Calculated properties

| Crystal | Space group | Functional | Result |
|---|---|---|---|
| Zn2Co2La | C2/m, monoclinic | r²SCAN | La-5d N(EF) per eV per La atom 0.45; La-4f N(EF) per eV per La atom 0.083; Co-3d N(EF) per eV per Co atom 0.56; Zn-3d N(EF) per eV per Zn atom 0.012 |
| BiAlMg6 | Amm2, orthorhombic | r²SCAN | Al-3p N(EF) per eV per Al atom 0.51; Bi-6s N(EF) per eV per Bi atom 0.031; Bi-6p N(EF) per eV per Bi atom 0.30 |
| Ag4As | I4/m | r²SCAN | Ag-4d N(EF) per eV per Ag atom 0.059; As-4s N(EF) per eV per As atom 0.052; As-4p N(EF) per eV per As atom 0.68 |
| Ga2ZnAg9 | P4/mmm, tetragonal | r²SCAN | Ag-4d N(EF) per eV per Ag atom 0.051; Zn-3d N(EF) per eV per Zn atom 0.004; Ga-4s N(EF) per eV per Ga atom 0.11; Ga-4p N(EF) per eV per Ga atom 0.65 |